| crystal | symmetry | theory | result |
|---|---|---|---|
| Mo3ReS8 | P-6m2 | optB88-vdW | cell volume V (12 atoms) 219.3 Å³ |
| Ca1 O3 Ru1 | P6₃22, no. 182 | N12 | cell volume V 130.9 Å³; number of formula units Z 2 |
| Hf1 O8 Zr3 | I4̄2m, no. 121 | DFT-PBE | cell volume V 276.9 Å³; number of formula units Z 2; volume per atom 11.54 Å³ |
| Se2 Zr1 | R3̄m, no. 166 | rev-vdW-DF2 | cell volume V (hexagonal axes) 234.9 Å³; number of formula units Z 3 |
| Ag1 In1 O8 W2 | P2/c, no. 13 | DFT-PBEsol | cell volume V 298.7 Å³; number of formula units Z 2 |
| In3 Mg1 | Pm3̄m, no. 221 | vdW-DF3-opt2 | cell volume V 97.45 Å³; number of formula units Z 1; volume per atom 24.36 Å³ |
| In4 Mn5 Pd10 Sb1 | R3̄m, no. 166 | DFT (r2SCAN) | cell volume V (hexagonal axes, Z = 3) 976.8 Å³; volume per atom 16.28 Å³ |
| As4 Mg1 W1 Zn2 | I4̄2m, no. 121 | PET-OMat-S (machine-learned potential) | cell volume V (Z = 2) 394.5 Å³; volume per atom 24.65 Å³ |
| B31 MnP | - | CHGNet 0.3.0 (machine-learned potential) | cell volume V 95.14 Å³; number of atoms in the cell 8 |
| Au1 Br6 Cu1 K1 | P1, no. 1 | r²SCAN+rVV10 | cell volume V (Z = 1) 281.9 Å³; volume per atom 31.32 Å³ |
| ordered Ga₀.₅Al₁.₅O₃ | Cm, no. 8 | hybrid DFT (HSE06) | cell volume V 768.0 Å³; number of atoms in the cell 80; volume per atom 9.600 Å³ |
| Hf1 K3 Sc3 Te8 | R3̄m, no. 166 | r²SCAN+rVV10 | cell volume V (hexagonal axes) 1504 Å³; number of formula units Z 3; volume per atom 33.43 Å³ |
| Ti2NiP2 | P21/m | DFT-PBEsol | cell volume V (10 atoms) 135.6 Å³ |
| As1 Cd2 P2 Sb1 Sn2 | C2, no. 5 | DFT-PBEsol | cell volume V 445.3 Å³; number of formula units Z 2 |
| Cu2 Ge1 S3 | Imm2, no. 44 | PET-OMAD-S (machine-learned potential) | cell volume V (Z = 2) 215.1 Å³; volume per atom 17.93 Å³ |
| B2 TiRu | Pm3̄m, no. 221 | DFT-PBE | cell volume V (Z = 1) 29.20 Å³ |